Calculated properties

- TaW4C5 [Amm2]: r2SCAN+rVV10 density 15.36 g/cm³, energy above competing phases 95 meV/atom, cohesive energy 8.26 eV/atom, states at Fermi level 0.29 per eV per atom
- ScRuAs [Pnma]: GGA-PBE density 7.39 g/cm³, energy above competing phases 53 meV/atom, cohesive energy 5.52 eV/atom, states at Fermi level 0.38 per eV per atom
- CoF2 [C2/m]: r2SCAN+U density 4.54 g/cm³, energy above competing phases 56 meV/atom [experiment: CoF2 (P42/mnm): density = 4.46 g/cm³ (298 K)]
- KRhO2 [R-3m]: r2SCAN+rVV10 density 5.82 g/cm³, cohesive energy 4.43 eV/atom
- BaPtN [Cmcm]: r2SCAN+rVV10 density 8.52 g/cm³, energy above competing phases 169 meV/atom, cohesive energy 5.02 eV/atom, states at Fermi level 0.40 per eV per atom
- dolomite-type LuCr(BO3)2: GGA-PBE density 5.63 g/cm³, energy above competing phases 8 meV/atom, cohesive energy 6.56 eV/atom
- Cs2TlBi [C2/c]: GGA-PBE density 5.22 g/cm³, energy above competing phases 1 meV/atom, cohesive energy 1.78 eV/atom, states at Fermi level 0.18 per eV per atom
- Na3CrO4 [I-42m]: r2SCAN+U density 2.83 g/cm³, energy above competing phases 27 meV/atom
- Cs2PtCl2F4 [I4/mmm]: r2SCAN+rVV10 density 5.17 g/cm³, energy above competing phases 19 meV/atom, cohesive energy 3.68 eV/atom
- α-OsP4: r²SCAN density 6.72 g/cm³, energy above competing phases 17 meV/atom, cohesive energy 4.78 eV/atom [experiment: density = 6.78 g/cm³ (r (CdP4 type), 298 K, X-ray density)]
- Ce2AlSi3 [Imm2]: r²SCAN density 5.07 g/cm³, energy above competing phases 7 meV/atom, cohesive energy 4.94 eV/atom, states at Fermi level 0.56 per eV per atom
- BeFeGaO4 [P21/m]: r2SCAN+U density 4.10 g/cm³, energy above competing phases 100 meV/atom
- TlF [I41/amd]: r²SCAN density 6.52 g/cm³, energy above competing phases 29 meV/atom, cohesive energy 3.32 eV/atom [experiment: TlF (Pbcm): density = 8.36 g/cm³ (293 K), cohesive energy = 582 kJ/mol (heats of formation)]
- Zr5CuSn3 [P63/mcm]: r²SCAN density 7.65 g/cm³, energy above competing phases -26 meV/atom, cohesive energy 5.28 eV/atom, states at Fermi level 0.75 per eV per atom
- Be4MnN4Cl [I-4]: r2SCAN+rVV10 density 3.36 g/cm³, cohesive energy 4.90 eV/atom
- Li2ZrP2 [P-3m1]: rev-vdW-DF2 density 3.30 g/cm³, energy above competing phases 4 meV/atom, states at Fermi level 0.09 per eV per atom
- Mn9O10 [Cm]: r2SCAN+U density 4.53 g/cm³
- NiCoTe4 [P2/m]: r2SCAN+rVV10 density 7.67 g/cm³, energy above competing phases -3 meV/atom, cohesive energy 3.54 eV/atom, states at Fermi level 0.35 per eV per atom
- Na3VCl6 [P21/c]: GGA-PBE density 2.35 g/cm³, energy above competing phases 21 meV/atom, cohesive energy 3.33 eV/atom
- EuRhIn [Pnma]: r²SCAN density 9.08 g/cm³, cohesive energy 3.99 eV/atom, states at Fermi level 0.80 per eV per atom
- spinel Co2SiO4: r2SCAN+U+rVV10 density 5.19 g/cm³, energy above competing phases 12 meV/atom [experiment: density = 5.174 g/cm³ (spinel, from X-ray cell)]
- RbBa3(N3)Te3 [P21/c]: r²SCAN density 4.29 g/cm³, energy above competing phases 25 meV/atom, cohesive energy 4.12 eV/atom
- BaFe2O4 [I422]: GGA-PBE density 4.63 g/cm³, energy above competing phases 161 meV/atom, cohesive energy 5.16 eV/atom [experiment: BaFe2O4 (hexagonal, P63/mmc): density = 4.78 g/cm³ (298 K, X-ray)]
- Cu3PdTaTe4 [P-43m]: r2SCAN+rVV10 density 7.50 g/cm³, cohesive energy 4.07 eV/atom
- LiMnVO5 [P-1]: r2SCAN+U density 3.32 g/cm³, energy above competing phases 42 meV/atom
- AlPaWO7 [R3m]: r²SCAN density 4.09 g/cm³, cohesive energy 6.78 eV/atom
- GaAl2P3 [P3m1]: GGA-PBEsol density 2.945 g/cm³, mean distance to the nearest neighbour 2.363 Å, lattice constant a 3.862 Å, lattice constant c 9.456 Å, mean distance from the Al site to its 4 nearest neighbours 2.366 Å
- AgAlTe2 [R3m]: rev-vdW-DF2 density 6.422 g/cm³, mean distance to the nearest neighbour 2.788 Å, lattice constant a 4.243 Å, lattice constant c 19.41 Å, mean distance from the Al site to its 6 nearest neighbours 2.806 Å
- ScCuAs2 [P4/nmm]: r2SCAN+rVV10 density 6.43 g/cm³, energy above competing phases -4 meV/atom, cohesive energy 4.43 eV/atom, states at Fermi level 0.20 per eV per atom
- Li2SrAl4 [R-3m]: r²SCAN density 2.31 g/cm³, energy above competing phases 44 meV/atom, cohesive energy 2.96 eV/atom, states at Fermi level 0.38 per eV per atom
- NaDyTi2O6 [P21/m]: r²SCAN density 5.72 g/cm³, energy above competing phases 9 meV/atom
- ScNiSn [Pnma]: r2SCAN+rVV10 density 6.92 g/cm³, cohesive energy 4.87 eV/atom, states at Fermi level 0.44 per eV per atom